hexagonal intermetallic Mn3Pb [No. 194] by HSE06 → atomic volume 19.7 A^3/atom
Tl2Al2Se3Te [Pm] by r²SCAN+D3(BJ) (remark: doubtful: it includes the strain energy of another functional's geometry) → formation enthalpy -0.55 eV atom⁻¹
triclinic Ag2SnAsSe4 [No. 1] by r2SCAN (remark: metallic, and in good metals electrons carry most of the heat) → bulk-to-shear modulus ratio 2.17, speed of longitudinal sound waves 3.05 km/s, transverse wave speed cT 1.63 km/s, mean sound velocity vm 1.82 km/s, Debye temperature (ΘD) 189 K, minimum phonon thermal conductivity 0.43 W/m-K
CaNp2Cl8 [C2/m] by r²SCAN+rVV10 → area-normalized exfoliation energy 12.3 meV/Å², E_exf per atom 55 meV atom⁻¹, exfoliation energy from a more stable stacking 12.5 meV/Å²